First-principles data

Q: What does DFT-PBEsol give for Ag2 Ir1 Pd5 [P2/m]?
A: The incompressibility is 196 GPa.

Q: What does MACE-MPA-0+D3(BJ) (machine-learned potential) give for Mg1 O6 Sr1 Ti2 [Fm-3m]?
A: The incompressibility is 186 GPa.